Computed values

[r²SCAN] Fe8NiRh7 in Pm-3m: total magnetic moment = 34.31 μB per formula unit
[r²SCAN] MnNa₂Se₄Sn in I4̄: total magnetic moment = 0.00 μB per formula unit
[r²SCAN] URhGa in P-62m: total magnetic moment = 0.00 μB per formula unit
[MS2] Hf3FeRh2 in P4/mmm (remark: doubtful): total magnetic moment = 1.26 μB per formula unit
[r²SCAN] BaN₂Th in R3̄m: total magnetic moment = 0.00 μB per formula unit
[r2SCAN+D4] zirconium triiodide in R32: total magnetic moment = 0.00 μB per formula unit
[r²SCAN] Pu(BH4)2 in R-3m: total magnetic moment = 6.00 μB per formula unit
[r2SCAN+rVV10] K₃Se₄Ta in I4̄3m: total magnetic moment = 0.00 μB per formula unit
[r2SCAN+rVV10] C₆H₄CuN₄O₂ in P2₁2₁2₁: total magnetic moment = 1.00 μB per formula unit
[LDA] full-Heusler AlCo₂Mn: total magnetic moment = 4.01 μB per formula unit
[r2SCAN+rVV10] GaBr in Fm-3m: total magnetic moment = 0.00 μB per formula unit
[r²SCAN] Au₃Ba₄Sn₃₁ in R3m: total magnetic moment = 0.00 μB per formula unit
[r²SCAN] Ho2ZnIn3 in P3m1 (remark: 4f moments left out): total magnetic moment = 0.00 μB per formula unit
[vdW-DF] FeCo4Pt6Ni in Pmm2 (remark: another spin order may be lower): total magnetic moment = 13.00 μB per formula unit
[GGA-PBE] LiMnBi in P4/nmm: total magnetic moment = 0.00 μB per formula unit
[r2SCAN+rVV10] La₃LiSnTe₃ in Pm3̄m: total magnetic moment = 0.00 μB per formula unit
[GGA-PBE] B₁₂Na in Fm3̄m: total magnetic moment = 0.00 μB per formula unit
[GGA-PBEsol] MoAu5 in Cmmm (remark: not the ground state): total magnetic moment = 1.78 μB per formula unit
[r²SCAN] Ca₂O₈Pt₃ in R3̄m: total magnetic moment = 0.00 μB per formula unit
[r²SCAN] GaPtSr₂ in P2₁/m: total magnetic moment = 0.31 μB per formula unit
[r2SCAN+D4] La2O2(CO3) in C2/c: total magnetic moment = 0.00 μB per formula unit
[r²SCAN] LaRuBN in P4/nmm: total magnetic moment = 0.00 μB per formula unit
[WC] Ag₂Cr₂S₆Si in C2/m (remark: not the ground state): total magnetic moment = 6.00 μB per formula unit
[r2SCAN+U] ClF₅Ti₂ in Cm: total magnetic moment = 0.00 μB per formula unit